compound & symmetry & functional & result \\
\hline
Y4Si3 & I-43d & r2SCAN & cell volume V (28 atoms) 680.1 Å³ \\
AlSi3P & Cc & r²SCANh & conventional cell volume 409.8 Å³; number of formula units Z 4 \\
In8Ni2AuAg & P422 & PET-OMat-S (machine-learned potential) & unit cell volume 250.0 Å³; number of formula units Z 1 \\
TaMoN & P4/nmm & LDA & volume of the unit cell 71.49 Å³; number of formula units Z 2; volume per atom 11.92 Å³ \\
BaSO4 & I41/amd & HSE06 & conventional cell volume (Z = 4) 349.0 Å³; volume per atom 14.54 Å³ \\
Ru4LaP12 & Im-3 & LAK & volume of the conventional unit cell (34 atoms) 540.3 Å³ \\
Y3RuZn2 & P4/mmm & HSE06 & unit cell volume (Z = 1) 131.3 Å³ \\
Mn6FeAlO2 & Fm-3m & PET-OMat-S (machine-learned potential) & conventional cell volume 650.6 Å³; number of formula units Z 4; volume per atom 16.27 Å³ \\
GaInO3 & R3c & PBE & volume of the conventional unit cell (hexagonal axes, Z = 6) 345.5 Å³ \\
Zr3O2 & R-3c & PBEsol & unit-cell volume (hexagonal axes) 420.8 Å³; number of formula units Z 6 \\
Mn2Co3Be20Al5 & I-4m2 & r2SCAN & cell volume 541.8 Å³; number of atoms in the cell 60 \\
In2O3 & P63/mmc & LC-ωPBE+SOC & volume of the unit cell (Z = 2) 130.8 Å³ \\
Mg2CaAsP & P2/c & r2SCAN & volume of the unit cell 446.6 Å³; number of formula units Z 4 \\
BAl2PAs2 & I-4m2 & LDA & cell volume V (Z = 2) 221.4 Å³; volume per atom 18.45 Å³ \\
Fe & Im-3m & LDA & cell volume 20.87 Å³; number of atoms in the cell 2 \\
Zr2TeSe & Imma & SevenNet-l3i5 (machine-learned potential) & unit cell volume 416.6 Å³; number of formula units Z 4; volume per atom 26.04 Å³ \\
chalcopyrite AlCuS2 & - & r²SCAN+rVV10 & unit cell volume (16 atoms) 291.0 Å³ \\
SnGa4S7 & Pc & r²SCAN+D3 & unit-cell volume 549.6 Å³; number of formula units Z 2 \\
RhCu5 & C2/m & PBEsol & cell volume 143.0 Å³; number of formula units Z 2 \\
ordered Mg0.25Zn0.75O & Cm & PW91 & unit cell volume (16 atoms) 197.4 Å³ \\
Al2Ni4KAs2 & I4/mmm & r2SCAN & unit cell volume 291.2 Å³; number of formula units Z 2; volume per atom 16.18 Å³ \\
L12 Ni3Ti & - & HSE06 & unit-cell volume 45.34 Å³; number of formula units Z 1 \\
RuMg & P4/mmm & r2SCAN & unit-cell volume (Z = 1) 31.40 Å³; volume per atom 15.70 Å³ \\
WReS4 & P-6m2 & rev-vdW-DF2 & cell volume V (6 atoms) 106.8 Å³ \\